Calculations on triclinic C14H12Cl6Si2 (space group P-1) (+1.5% isotropic strain within the (001) plane) with HSE06+BSE yield an Eb (lowest direct exciton) of 1.949 eV, a lowest optically allowed excitonic transition energy of 4.317 eV and an index of refraction n at a wavelength of 589 nm accounting for electron-hole attraction of 1.830.

With QSGW+BSE, we obtain for SrAl2ZrO6 (space group R32) an Eb (lowest direct exciton) of 0.724 eV, a lowest optically allowed excitonic transition energy of 5.711 eV and an index of refraction n at a wavelength of 589 nm accounting for electron-hole attraction of 2.002.

With HSE06+BSE, we obtain for trigonal BaTiAs2O8 (space group P-3) an Eb (lowest direct exciton) of 1.066 eV, a lowest optically allowed excitonic transition energy of 4.138 eV and an index of refraction n at a wavelength of 589 nm accounting for electron-hole attraction of 2.054.

With HSE06+BSE, we obtain for an isolated sheet of trigonal CdI2 (space group P-3m1) (layer count 1) an Eb (lowest direct exciton) of 1.141 eV and a lowest optically allowed excitonic transition energy of 2.957 eV.

Calculations on C14H24Pb2 (space group C2/m) with G0W0+BSE yield an Eb (lowest direct exciton) of 2.108 eV, a lowest optically allowed excitonic transition energy of 5.893 eV and an index of refraction n at a wavelength of 589 nm accounting for electron-hole attraction of 1.688.

Calculations on orthorhombic La4PtO8 (space group Cmmm) (at a pressure of 6 GPa) with HSE06+BSE (remark: doubtful) yield an Eb (lowest direct exciton) of 1.158 eV.

Calculations on trigonal TiAs2O6Br2 (space group P-3) with G0W0+BSE (remark: doubtful: the cells may differ in a second way, such as a distortion that only some of them made, so their differences needn't come from the stated change) yield an Eb (lowest direct exciton) of 0.653 eV.

Calculations on rhombohedral BaCN2 (space group R-3m) (+1% isotropic strain within the (0001) plane) with G0W0+BSE yield an Eb (lowest direct exciton) of 1.356 eV, a lowest optically allowed excitonic transition energy of 4.944 eV and an index of refraction n at a wavelength of 589 nm accounting for electron-hole attraction of 1.869.